According to r2SCAN, Hf3MnCo2 (space group P4/mmm) has a product of resistivity and electron mean free path along the least favourable axis of 15.1 ×10⁻¹⁶ Ω m² and a charge-current spin polarization P_j of 30 %.

According to r2SCAN, Nb3WMn4 (space group Pmmm) has a g(E_F) of 0.38 per eV per atom.

According to r2SCAN+rVV10 with HSE06 band edges, P on Sb's site in orthorhombic Sb2Se3 (space group Pnma) (site 4c at 0.03 0.25 0.17) (remark: further charges may be stable) has a transition level (0/2+) above E_v of 0.14 eV, a transition level (0/2+) below E_c of 1.26 eV, a transition level (2-/0) above E_v of 1.26 eV and a transition level (2-/0) below E_c of 0.15 eV.

At the r2SCAN level, Zr6Cr7 (space group C2/m) shows an average partial charge on zirconium by Bader partitioning of 0.70 e and an average partial charge on chromium by Bader partitioning of -0.60 e.